* Sc2PO in R-3m: r2SCAN states at the Fermi level 0.35 per eV per atom
* Y₂Rh₁₂P₇ in P3̄, trigonal: r2SCAN states at the Fermi level 0.63 per eV per atom
* Mg₆PdGa in I4/mmm, tetragonal: r2SCAN states at the Fermi level 0.28 per eV per atom
* TaOs₃Be₈ in P3m1, trigonal: r2SCAN states at the Fermi level 0.22 per eV per atom
* Ba2InGa in P4/mmm: r2SCAN states at the Fermi level 0.067 per eV per atom
* NaTl3Mn2Br9 in P-3m1: r²SCAN+U+rVV10 states at the Fermi level 0.12 per eV per atom
* magnesium in P6₃/mmc, hexagonal: r2SCAN states at the Fermi level 0.44 per eV per atom
* MnPd2Cu2Au in Pmc21: r2SCAN states at the Fermi level 0.28 per eV per atom
* SrCaPd in Pnma, orthorhombic: r2SCAN states at the Fermi level 0.57 per eV per atom
* SrAg3Ge2 in C2/m: r2SCAN states at the Fermi level 0.47 per eV per atom
* Nb₃V₃B₄ in Amm2, orthorhombic: r2SCAN states at the Fermi level 0.33 per eV per atom
* NdNi2Si2 in I4/mmm: r2SCAN states at the Fermi level 0.61 per eV per atom
* Mg3Pd2 in R-3: r2SCAN states at the Fermi level 0.33 per eV per atom
* Na₄Zn₂GeSi in Amm2, orthorhombic: r2SCAN states at the Fermi level 0.058 per eV per atom
* NdIrSi in P2₁3, cubic: r2SCAN states at the Fermi level 0.26 per eV per atom
* ScCuGa₂ in Pnma, orthorhombic: r2SCAN states at the Fermi level 0.36 per eV per atom
* Y₂SnSi in Amm2, orthorhombic: r2SCAN states at the Fermi level 0.46 per eV per atom
* EuMo₆Se₈ in R3̄, rhombohedral: r2SCAN states at the Fermi level 0.64 per eV per atom
* Ti₂NbAu in P4/mmm, tetragonal: r2SCAN states at the Fermi level 1.00 per eV per atom
* CdBiSb in P1̄, triclinic: r²SCAN+rVV10 states at the Fermi level 0.28 per eV per atom
* HfNi3Zn9 in C2/m: r2SCAN states at the Fermi level 0.35 per eV per atom
* Sc₃Mg₂Pd₄ in P3̄m1, trigonal: r2SCAN states at the Fermi level 0.78 per eV per atom
* Hf3CTe in Cmcm: r2SCAN states at the Fermi level 0.26 per eV per atom
* Ti₂FeAs in P2₁/m, monoclinic: r2SCAN states at the Fermi level 0.61 per eV per atom